Sr-åkermanite (distrontium magnesium disilicate) (space group P4̄2₁m, #113) by DFT (PBEsol) -> unit-cell volume (Z = 2) 330.6 Å³
GeSSe (space group P2, #3) by HSE06+D3(BJ) -> unit-cell volume 70.10 Å³, number of formula units Z 1
CoCrHf (space group Amm2, #38) by r2SCAN meta-GGA -> unit-cell volume (24 atoms) 349.9 Å³
ZnSe (zinc monoselenide) (space group P6₃/mmc, #194) by DFT-LDA -> unit-cell volume 86.65 Å³, number of formula units Z 2, volume per atom 21.66 Å³
GaAl4P4Sb (space group R3m) by DFT-LDA -> unit-cell volume (hexagonal axes, 30 atoms) 643.3 Å³
CdI₄Rb₂ (space group Fd3̄m, #227) by r2SCAN+rVV10 -> unit-cell volume (56 atoms) 2706 Å³
Al₄CdP₄Te (space group R3m, #160) by BEEF-vdW -> unit-cell volume (hexagonal axes, Z = 3) 697.7 Å³
S₂Se₂Sn₅Te (space group Imm2, #44) by DFT (PBEsol) -> unit-cell volume 524.3 Å³, number of formula units Z 2
Ac₂AlCuO₆ (space group P4/mmm, #123) by r2SCAN meta-GGA -> unit-cell volume (10 atoms) 117.8 Å³, volume per atom 11.78 Å³
RhRu₅Ta₂ (space group Amm2, #38) by HSEsol -> unit-cell volume (Z = 2) 224.8 Å³
Sc2GaN3 (space group I4/mmm) by DFT-LDA -> unit-cell volume (Z = 2) 125.2 Å³
tetragonal spinel CuO₄Rh₂ by r2SCAN meta-GGA -> unit-cell volume (Z = 4) 304.6 Å³
AsScTeY (space group R3m, #160) by r2SCAN meta-GGA -> unit-cell volume (hexagonal axes, Z = 3) 299.6 Å³, volume per atom 24.97 Å³
Na₂O₁₂Sc₂Sn₃Ti (space group R3, #146) by r2SCAN meta-GGA -> unit-cell volume (hexagonal axes, 60 atoms) 706.8 Å³, volume per atom 11.78 Å³
CuHfTi (space group P4/nmm, #129) by PET-OMat-S (machine-learned potential) -> unit-cell volume (Z = 2) 102.2 Å³
NbSbSi (space group P4/nmm, #129) by r2SCAN+rVV10 -> unit-cell volume 108.8 Å³, number of formula units Z 2
Li2Ga (space group Cmcm) by r2SCAN meta-GGA -> unit-cell volume 183.0 Å³, number of atoms in the cell 12
BaCd₂Cs₂S₄ (space group C2/m, #12) by SevenNet-0 (machine-learned potential) -> unit-cell volume (18 atoms) 596.4 Å³
Ag8GeS6 (space group Pna21) by SCAN (remark: it relaxed far from the starting structure) -> unit-cell volume (Z = 4) 1198 Å³, volume per atom 19.96 Å³
AlAu₂Sr (space group Cmcm, #63) by DFT (PBEsol) -> unit-cell volume (16 atoms) 369.0 Å³
BaSm2ZnSe5 (space group I4/mcm) by r2SCAN+rVV10 -> unit-cell volume 922.0 Å³, number of formula units Z 4
SrAsH (space group P21/m) by r2SCAN meta-GGA -> unit-cell volume 134.3 Å³, number of formula units Z 2
Fe₃Mn₃Pb₂ (space group P6̄m2, #187) by DFT (PBEsol) -> unit-cell volume (Z = 1) 112.4 Å³, volume per atom 14.05 Å³
CSi₅ (space group Imm2, #44) by PET-OMAD-S (machine-learned potential) -> unit-cell volume 194.0 Å³, number of formula units Z 2